First-principles data

Within r²SCAN+rVV10, C<sub>3</sub>Cl<sub>2</sub>O<sub>3</sub>Os [C2/m] is found to have a unit cell volume of 640.1 Å³, a number of formula units Z of 4 and a volume per atom of 17.78 Å³.